Computed values

NiZr2S4 (Cm) by DFT (r2SCAN) → energy above the ground-state hull 0.0 meV/atom, E_coh per atom 5.55 eV/atom, density ρ 4.53 g cm⁻³
NaScP2O7 (P21/c) by DFT (r2SCAN) → energy above the ground-state hull 0.0 meV/atom, E_coh per atom 5.73 eV/atom, density ρ 2.84 g cm⁻³
monoclinic Rb2USnS4 (P2/m) by r²SCAN+rVV10 → energy above the ground-state hull 3 meV/atom, E_coh per atom 4.34 eV/atom, density ρ 4.80 g cm⁻³, formation enthalpy with spin-orbit coupling -1.399 eV/atom
C8H22N2O7 (P21) by r²SCAN+rVV10 → energy above the ground-state hull 88 meV/atom, E_coh per atom 4.24 eV/atom, density ρ 1.40 g cm⁻³
monoclinic Rb2AcSbTe4 (P2/m) by r²SCAN+rVV10 → energy above the ground-state hull 29 meV/atom, E_coh per atom 3.44 eV/atom, density ρ 5.33 g cm⁻³, formation enthalpy with spin-orbit coupling -1.148 eV/atom
orthorhombic As2Se5 (Fdd2) by r²SCAN+rVV10 → energy above the ground-state hull 56 meV/atom, E_coh per atom 2.85 eV/atom, density ρ 4.22 g cm⁻³; vs measured: As2Se5 (amorphous, glass): density 4.53 g/cm³
monoclinic KSb5S8 (Pc) by r²SCAN+rVV10 → energy above the ground-state hull 0.0 meV/atom, E_coh per atom 3.31 eV/atom, density ρ 4.15 g cm⁻³, formation enthalpy with spin-orbit coupling -0.480 eV/atom
rhombohedral Ca2BiAt (R-3m) by r²SCAN+rVV10 → energy above the ground-state hull 17 meV/atom, density ρ 5.70 g cm⁻³, formation enthalpy with spin-orbit coupling -1.195 eV/atom
monoclinic Rb3NdHo2Te6 (C2/m) by r²SCAN+rVV10 (remark: 4f levels left out) → energy above the ground-state hull 3 meV/atom, density ρ 5.57 g cm⁻³
monoclinic CsCrP2Se7 (C2) by r²SCAN+rVV10 → energy above the ground-state hull 0.0 meV/atom, E_coh per atom 3.32 eV/atom, density ρ 4.23 g cm⁻³
orthorhombic SrLa2BeO5 (Pna21) by DFT (r2SCAN) → energy above the ground-state hull 0.0 meV/atom, E_coh per atom 6.48 eV/atom, density ρ 6.31 g cm⁻³
cubic Lu2MnS4 (Fd-3m) by DFT (r2SCAN) → energy above the ground-state hull 0.0 meV/atom, E_coh per atom 5.37 eV/atom, density ρ 5.47 g cm⁻³; vs measured: density 5.44 g/cm³ (spinel)
rhombohedral CsRbPtH2 (R3m) by r²SCAN+rVV10 → energy above the ground-state hull 24 meV/atom, E_coh per atom 2.83 eV/atom, density ρ 4.71 g cm⁻³, formation enthalpy with spin-orbit coupling -0.324 eV/atom
Rb3Cu2NiF9 (C2) by r²SCAN+U → energy above the ground-state hull 13 meV/atom, density ρ 4.92 g cm⁻³
triclinic C7H5ClN2O2 (P-1) by r²SCAN+rVV10 → energy above the ground-state hull 395 meV/atom, E_coh per atom 4.98 eV/atom, density ρ 1.63 g cm⁻³
monoclinic LaFe2Br8 (Cm) by r²SCAN+U+rVV10 → energy above the ground-state hull 126 meV/atom, density ρ 4.05 g cm⁻³
rhombohedral Ag3In3SnS8 (R-3m) by DFT (r2SCAN) → energy above the ground-state hull 35 meV/atom, E_coh per atom 3.38 eV/atom, density ρ 5.47 g cm⁻³, formation enthalpy with spin-orbit coupling -0.531 eV/atom
monoclinic C2H7CoO8P (P21/c) by r²SCAN+U+rVV10 → energy above the ground-state hull 90 meV/atom, density ρ 2.63 g cm⁻³
monoclinic Pt2AuS4 (P2/m) by DFT (r2SCAN) → energy above the ground-state hull 58 meV/atom, E_coh per atom 4.13 eV/atom, density ρ 8.80 g cm⁻³, formation enthalpy with spin-orbit coupling -0.330 eV/atom
rhombohedral TlSn2(PO4)3 (R-3c) by DFT (r2SCAN) → energy above the ground-state hull 6 meV/atom, E_coh per atom 5.09 eV/atom, density ρ 4.80 g cm⁻³, formation enthalpy with spin-orbit coupling -2.136 eV/atom
monoclinic PbInSnBr5 (C2/c) by r²SCAN+rVV10 → energy above the ground-state hull 83 meV/atom, E_coh per atom 2.90 eV/atom, density ρ 4.73 g cm⁻³, formation enthalpy with spin-orbit coupling -0.776 eV/atom
cubic Fe2HfSi (Fm-3m) by DFT (r2SCAN) → energy above the ground-state hull 189 meV/atom, E_coh per atom 5.41 eV/atom, density ρ 10.54 g cm⁻³, formation enthalpy with spin-orbit coupling -0.331 eV/atom
tetragonal Cd3BeTe4 (I-42m) by r²SCAN+rVV10 → energy above the ground-state hull 15 meV/atom, E_coh per atom 2.72 eV/atom, density ρ 5.73 g cm⁻³, formation enthalpy with spin-orbit coupling -0.479 eV/atom
monoclinic TlMg2In2Cl7 (C2/m) by r²SCAN+rVV10 → energy above the ground-state hull 29 meV/atom, E_coh per atom 3.34 eV/atom, density ρ 3.90 g cm⁻³, formation enthalpy with spin-orbit coupling -1.618 eV/atom
rhombohedral CsBe2SbCl8 (R-3) by r²SCAN+rVV10 → energy above the ground-state hull 47 meV/atom, E_coh per atom 3.42 eV/atom, density ρ 3.06 g cm⁻³, formation enthalpy with spin-orbit coupling -1.600 eV/atom
tetragonal Cs2ThBrCl5 (I4mm) by r²SCAN+rVV10 → energy above the ground-state hull 29 meV/atom, E_coh per atom 4.23 eV/atom, density ρ 4.08 g cm⁻³, formation enthalpy with spin-orbit coupling -2.463 eV/atom
orthorhombic HgSe (Pnma) by r²SCAN+rVV10 → energy above the ground-state hull 46 meV/atom, E_coh per atom 1.93 eV/atom, density ρ 8.48 g cm⁻³, formation enthalpy with spin-orbit coupling -0.219 eV/atom; vs measured: HgSe (F-43m): cohesive energy 1.78 eV per atom (heats of formation), density 8.25 g/cm³ (300 K), formation enthalpy -10.4 kcal/mol (298 K)
monoclinic RbZn4(BO3)3 (P2/c) by DFT (r2SCAN) → energy above the ground-state hull 4 meV/atom, E_coh per atom 5.12 eV/atom, density ρ 4.00 g cm⁻³
Cs2CrH4F10 (P21/c) by r²SCAN+U → energy above the ground-state hull 0.0 meV/atom, density ρ 3.42 g cm⁻³
monoclinic LiGa2SbO6 (C2/c) by DFT (r2SCAN) → energy above the ground-state hull 40 meV/atom, E_coh per atom 4.63 eV/atom, density ρ 5.46 g cm⁻³, formation enthalpy with spin-orbit coupling -1.936 eV/atom
tetragonal K3Mn2I2Cl5 (I4/mmm) by r²SCAN+U+rVV10 → energy above the ground-state hull 2 meV/atom, density ρ 3.17 g cm⁻³, formation enthalpy with spin-orbit coupling -1.773 eV/atom
orthorhombic AgSb5O13 (Cmcm) by DFT (r2SCAN) → energy above the ground-state hull 0.0 meV/atom, E_coh per atom 4.14 eV/atom, density ρ 6.29 g cm⁻³, formation enthalpy with spin-orbit coupling -1.360 eV/atom